Computed values

Crystal, Space group, Case, Functional, Remark, Result
IrCu2Al, F-43m, -, PET-OMat-S (machine-learned potential), -, enthalpy of formation -0.3 eV atom⁻¹
La2RhPd3Sn2, P3m1, -, DFT-r2SCAN, -, average net Bader charge per La atom 1.56 e; average net Bader charge per Rh atom -0.95 e; average net Bader charge per Pd atom -0.81 e; average net Bader charge per Sn atom 0.12 e
Ta4AlC3 MAX phase, -, -, DFT-r2SCAN, -, αV/3 at 1000 K 6.8 ppm/K; αV/3 at 1300 K 6.9 ppm/K
C4H4FN3O, P21/c, -, r2SCAN+rVV10, -, electric field gradient Vzz at O -12.8 ×10²¹ V/m²; EFG asymmetry (O) 0.78; abs(CQ) for O 7.94 MHz; max. NQR freq. (O) 2.18 MHz; electric field gradient Vzz at F 28.6 ×10²¹ V/m²; EFG asymmetry (F) 0.09
YMoN3, C2/c, at 600 K, DFT-r2SCAN, -, median mean free path Λ of thermal energy carriers 12 nm; median group velocity vg of the heat carriers 3.0 km s⁻¹; κ-weighted median phonon relaxation time 3.8 ps
Sr3Be2O5, P21/c, -, r2SCAN+rVV10, -, electron DOS mass 0.47 mₑ; valence-band DOS effective mass 2.84 mₑ; minimum interband spacing to the next-higher band over near-edge electron states 0.53 eV; effective electron mass mn* in the direction of lowest mass 0.35 mₑ; maximum directional electron effective mass 0.61 mₑ; splitting between the spin-up and spin-down conduction band minima 0.00 eV
NbMoCo4, P-3m1, -, SevenNet-0 (machine-learned potential), -, bulk elastic modulus 216 GPa
TaNbGe, Fmmm, -, DFT-r2SCAN, -, enthalpy of formation -0.4 eV atom⁻¹
CaIrZnGa, Cmc21, -, DFT-r2SCAN, -, plasma energy ħω_p 4.20 eV; Fermi velocity vF (rms) 5.04 ×10⁵ m/s; resistivity–mean free path product (ρλ) 16.2 ×10⁻¹⁶ Ω m²; lowest free-carrier plasma energy 1.85 eV; ħω_p (max) 5.03 eV; product of resistivity and electron mean free path along the most favourable axis 10.0 ×10⁻¹⁶ Ω m²
Sc6GeS3, P21/m, -, DFT-r2SCAN, -, elastic constant C44 56.5 GPa; elastic constant C55 32.9 GPa; elastic constant C66 65.1 GPa; elastic constant C15 2.9 GPa; elastic constant C25 5.1 GPa; elastic constant C35 -7.8 GPa
kappa-Co3AlC, Pm-3m, -, DFT-r2SCAN, -, minimum cobalt–carbon bond distance d_min 1.86 Å; minimum cobalt–aluminum bond distance d_min 2.63 Å
"Td-WTe2(001) contact to cubic BeSe(111)A, fit 2", -, -, r2SCAN+rVV10 with HSE06 band edges, this method failed a lab check: a barrier's change between two metals on one substrate, Schottky barrier height for electrons 2.95 eV; Schottky barrier height for holes 0.387 eV